Simulation summary

With r²SCAN with HSE06 band edges, we obtain for a Pr dopant on an Y site in yttrium gallium sulfide Y3GaS6 in Cmc2_1 (site 4a at 0 0.1 0, in the growth that favours it most) a formation energy with the Fermi level at midgap of 0.13 eV.
With r²SCAN+rVV10 with HSE06 band edges, we obtain for an Y-on-Mg antisite in MgY2Se4 spinel (in the growth that favours it most) a formation energy with the Fermi level at midgap of -0.25 eV.